Simulation summary

Mg on top of Ge(001)
functional: DFT (r2SCAN)
interfacial energy γ: 0.16 J/m²

MoIr3 on AlGaAs2(001)
functional: DFT (r2SCAN)
interfacial energy γ: 1.42 J/m²

MoNi4 on ZnO(0001)
functional: DFT (r2SCAN)
interfacial energy γ: 2.08 J/m²

Nb3Pt on top of Ge(111)
functional: DFT (r2SCAN)
interfacial energy γ: 0.35 J/m²

Ba on top of Cd2SeTe(001)
functional: DFT (r2SCAN)
interfacial energy γ: -4.68 J/m²

CuGa2 on top of c-BN(001)
functional: DFT (r2SCAN)
interfacial energy γ: 4.17 J/m²

Re on top of AlGaAs2(110)
functional: DFT (r2SCAN)
interfacial energy γ: 1.78 J/m²

V5Si3 on Si(110), with segregated Pt
functional: DFT (r2SCAN)
interfacial energy γ: 0.87 J/m²

PtCoO2 on β-Ga2O3(010)
functional: DFT (r2SCAN)
interfacial energy γ: 0.65 J/m²

LaPt2 on top of InGaAs2(001)
functional: DFT (r2SCAN)
interfacial energy γ: 0.17 J/m²